First-principles data

* CuSn with 1/10 substitution of Cu atoms by Pd and 5/10 substitution of Sn atoms by Zn: r2SCAN (remark: it fails the test of stability) excess volume relative to the pure elements -5.55 %, formation energy -0.0326 eV/atom, energy above competing phases 0.099 eV/atom
* Cu6Sn5 with 1/12 substitution of Cu atoms by Ni and 3/10 substitution of Sn atoms by Ga: r2SCAN excess volume relative to the pure elements -6.09 %, formation energy -0.0758 eV/atom, energy above competing phases 0.0318 eV/atom